Simulation summary

With r2SCAN, we obtain for Sc2NiPd (P4/mmm) a resistivity × MFP, worst axis of 8.42 ×10⁻¹⁶ Ω m².
Calculations on CaCoGe3 (Cmmm) with r2SCAN yield a resistivity × MFP, worst axis of 25.1 ×10⁻¹⁶ Ω m².
With r2SCAN, we obtain for CaYRu2Si2 (P4mm) a resistivity × MFP, worst axis of 32.8 ×10⁻¹⁶ Ω m².
Calculations on Ag5GaAl (Cmcm) with r2SCAN yield a resistivity × MFP, worst axis of 22.4 ×10⁻¹⁶ Ω m².
With r2SCAN, we obtain for AuZnIn4 (P4/mmm) a resistivity × MFP, worst axis of 12.3 ×10⁻¹⁶ Ω m².
With r2SCAN, we obtain for NiPt2 (Pnma) a resistivity × MFP, worst axis of 15.6 ×10⁻¹⁶ Ω m² and a spin polarization of the current of 25 %.
Calculations on Ca2Au2Sn3 (C2/m) with r2SCAN yield a resistivity × MFP, worst axis of 20.8 ×10⁻¹⁶ Ω m².
Calculations on Sc8Co2Bi (C2/m) with r2SCAN yield a resistivity × MFP, worst axis of 71.1 ×10⁻¹⁶ Ω m².
Calculations on BaPd3 (R-3m) with r2SCAN yield a resistivity × MFP, worst axis of 39.5 ×10⁻¹⁶ Ω m² and a spin polarization of the current of -10 %.
Calculations on LaZn5Ga7 (Imm2) with r2SCAN yield a resistivity × MFP, worst axis of 12.3 ×10⁻¹⁶ Ω m².
With r2SCAN, we obtain for Sc5NiAu4 (P4/mmm) a resistivity × MFP, worst axis of 15.2 ×10⁻¹⁶ Ω m².
Calculations on Ca2Ni3RhGa4 (P-4m2) with r2SCAN yield a resistivity × MFP, worst axis of 21.2 ×10⁻¹⁶ Ω m².
Calculations on Ba2Pt4ZnGe3 (P-4m2) with r2SCAN yield a resistivity × MFP, worst axis of 26.0 ×10⁻¹⁶ Ω m².
With r2SCAN, we obtain for Ta7Mo5 (Cmmm) a resistivity × MFP, worst axis of 12.0 ×10⁻¹⁶ Ω m².
Calculations on Rh2AuZn3 (P4/mmm) with r2SCAN yield a resistivity × MFP, worst axis of 19.9 ×10⁻¹⁶ Ω m².
Calculations on CuAl (Cmcm) with r2SCAN yield a resistivity × MFP, worst axis of 13.3 ×10⁻¹⁶ Ω m².
With r2SCAN, we obtain for HfPd5 (Cmmm) a resistivity × MFP, worst axis of 21.1 ×10⁻¹⁶ Ω m².
With r2SCAN, we obtain for BaSr2Ca6 (P4_2/mnm) a resistivity × MFP, worst axis of 32.4 ×10⁻¹⁶ Ω m².
Calculations on Y5MgIn3 (P6_3/mcm) with r2SCAN yield a resistivity × MFP, worst axis of 62.9 ×10⁻¹⁶ Ω m² and a spin polarization of the current of 14 %.
With r2SCAN, we obtain for La2Sc2Mg15 (R-3m) a resistivity × MFP, worst axis of 27.7 ×10⁻¹⁶ Ω m² and a spin polarization of the current of -13 %.
Calculations on Nb2Ni3Al (P6_3/mmc) with r2SCAN yield a resistivity × MFP, worst axis of 12.8 ×10⁻¹⁶ Ω m² and a spin polarization of the current of 13 %.
With r2SCAN, we obtain for Hf2Rh3Sn (P-3m1) a resistivity × MFP, worst axis of 15.0 ×10⁻¹⁶ Ω m².
With r2SCAN, we obtain for ScHfSb (I4/mmm) a resistivity × MFP, worst axis of 20.7 ×10⁻¹⁶ Ω m².
With r2SCAN, we obtain for CeFe9Si4 (I4/mcm) a resistivity × MFP, worst axis of 22.7 ×10⁻¹⁶ Ω m² and a spin polarization of the current of 76 %.